First-principles data

Task: estimate the VASP (PBEsol with hybrid band edges) result for aluminum-doped 4H-SiC with a doping concentration of 10^18.85 cm⁻³, grown at 1900 °C, an anion share of 0.5 and a hydrogen pressure of 10^−1 bar (remark: hydrogen from H2 or its compound with the anion, whichever gives it the lower chemical potential).
Answer: log10 of the holes per cm³ 16.50, acceptor level 0.354 eV and supersaturation -0.762 eV